{"compound": "PrNi", "space_group": "Cmcm", "method": "B3LYP", "unit cell volume [Å³]": 186.6, "number of atoms in the cell": 8, "volume per atom [Å³]": 23.33}
{"compound": "cubic zirconium(IV) oxide", "space_group": "Fm-3m", "method": "DFT-LDA", "unit cell volume (Z = 4) [Å³]": 128.3}